## MgZnSe2 (space group R3m)
r2SCAN and r2SCAN+rVV10 results
remark: signs depend on the cell's orientation
Pockels coefficient (r22): 1.48 pm/V
Pockels coefficient (r33): -1.21 pm/V
Pockels coefficient (r13): 0.90 pm/V
Pockels coefficient (r51): 0.69 pm/V

## triclinic Bi$_2$Sr$_6$O$_{11}$ (space group P1)
r2SCAN meta-GGA results
remark: signs depend on the cell's orientation
Pockels coefficient (r53): 0.48 pm/V
Pockels coefficient (r11): -0.34 pm/V
Pockels coefficient (r23): -0.33 pm/V
Pockels coefficient (r21): 0.25 pm/V
Pockels coefficient (r13): 0.24 pm/V
Pockels coefficient (r42): 0.21 pm/V

## monoclinic InMgCuTe$_3$ (space group Cm)
r2SCAN and r2SCAN+rVV10 results
remark: signs depend on the cell's orientation
Pockels coefficient (r53): 3.81 pm/V
Pockels coefficient (r33): 1.45 pm/V
Pockels coefficient (r13): -0.83 pm/V
Pockels coefficient (r51): -0.58 pm/V

## orthorhombic LiVO$_5$Te (space group P2$_1$2$_1$2$_1$)
r2SCAN meta-GGA results
remark: signs depend on the cell's orientation
Pockels coefficient (r41): -6.82 pm/V
Pockels coefficient (r52): -4.30 pm/V
Pockels coefficient (r63): -3.13 pm/V

## orthorhombic Bi$_2$SrBa$_2$ (space group Cmc2$_1$)
r2SCAN and r2SCAN+rVV10 results
remark: signs depend on the cell's orientation
Pockels coefficient (r23): 7.31 pm/V
Pockels coefficient (r42): 3.78 pm/V
Pockels coefficient (r13): 2.85 pm/V
Pockels coefficient (r51): -0.55 pm/V
Pockels coefficient (r33): -0.31 pm/V